DFT results

Calculations on monoclinic Al2 Mg1 Te6 Zn2 in C2 with r2SCAN+rVV10 yield a magnetic moment of 0.00 μB/formula unit.

Calculations on RbAuCl3 in C2/m with HSEsol yield a magnetic moment of 0.00 μB/formula unit.

Calculations on pyrite-type PtP2 in Pa-3 with r²SCAN yield a magnetic moment of 0.00 μB/formula unit.

With r²SCAN, we obtain for tetragonal Ag1 F1 S1 Sr1 in P4/nmm a magnetic moment of 0.00 μB/formula unit.

With r²SCAN, we obtain for orthorhombic K1 O6 Sb1 W1 in Ima2 a magnetic moment of 0.00 μB/formula unit.

With GGA-PBEsol, we obtain for tetragonal Cs1 Ir1 O4 Rb2 in I-4m2 (remark: another spin order may be lower) a magnetic moment of 2.0 μB/formula unit.

With r2SCAN+U, we obtain for orthorhombic Ga1 Li1 O4 Ti1 in Imma a magnetic moment of 0.00 μB/formula unit.

Calculations on triclinic Re4 S5 Se3 in P1 with r2SCAN+rVV10 yield a magnetic moment of 0.00 μB/formula unit.

Calculations on cubic Cl6 Cs2 Ti1 in Fm-3m with r2SCAN+rVV10 yield a magnetic moment of 0.00 μB/formula unit.

With r²SCAN, we obtain for Zn2NCl in Pna21 a magnetic moment of 0.00 μB/formula unit.

With r2SCAN+rVV10, we obtain for orthorhombic Ba2 Cu2 Ni1 S4 in Fddd (remark: the magnetic order is undecided) a magnetic moment of 1.14 μB/formula unit.

Calculations on tetragonal As4 B1 Cu1 Ge1 Si1 in I-4 with HSE yield a magnetic moment of 0.00 μB/formula unit.